Computed values

Within r2SCAN+rVV10, CrNb2Te6 (P-1, no. 2) is found to have a nearest-neighbour Cr–Te distance of 2.69 angstrom and a nearest-neighbour Nb–Te distance of 2.73 angstrom.